DFT results

* Co2RhIr [I-4m2]: r²SCAN conventional cell volume 100.7 Å³, number of formula units Z 2, volume per atom 12.59 Å³
* hexagonal GST [P3̄m1]: GGA-PBE cell volume 284.8 Å³, number of atoms in the cell 9
* ordered Hf₀.₅Ti₀.₅O₂ [P4̄m2]: LDA volume of the conventional unit cell (6 atoms) 59.74 Å³
* V₆PtMg [Pm3̄]: r²SCAN volume of the unit cell 111.9 Å³, number of atoms in the cell 8
* AlInSe₂ [P1]: PET-OMat-S+D3(BJ) (machine-learned potential) unit cell volume 101.2 Å³, number of formula units Z 1
* In₄GaSb₅ [R3m]: MACE-MPA-0 (machine-learned potential) unit cell volume (hexagonal axes) 1046 Å³, number of formula units Z 3
* BaBiSbO₆ [P3̄1c]: r²SCAN unit cell volume 299.7 Å³, number of formula units Z 2
* Sr2Y3Sn4 [P21/c]: r²SCAN unit cell volume 556.6 Å³, number of atoms in the cell 18
* CuAg2C3N3S3 [Cm]: r²SCAN cell volume (24 atoms) 492.5 Å³
* Ti₂CuN [P6₃/mmc]: r²SCAN unit cell volume 99.12 Å³, number of atoms in the cell 8
* RhSn2 [Fm-3m]: LDA unit-cell volume (12 atoms) 247.4 Å³
* D024 HfPd3 [P63/mmc]: r²SCAN cell volume (Z = 4) 252.5 Å³